Calculations on La2YO3 (space group P-3m1, trigonal) with r²SCAN yield a mean interband contribution to Im ε between 800 and 2500 nm of 31.2, a ⟨σ_abs⟩/V over the 700–1350 nm band for a small sphere in H₂O of 4.9 μm² per μm³ and a ⟨σ_abs⟩/V over the 400–700 nm band for a small sphere in H₂O of 59.9 μm² per μm³.